First-principles data

Q: What does DFT (PBEsol) give for Ge3SiC2 [Cm]?
A: The cell volume V is 175.6 Å³, the number of formula units Z is 2 and the volume per atom is 14.63 Å³.

Task: estimate the r2SCAN meta-GGA result for Ge4SSeTe2 [R3m, No. 160].
Answer: cell volume V (hexagonal axes, 24 atoms) 602.4 Å³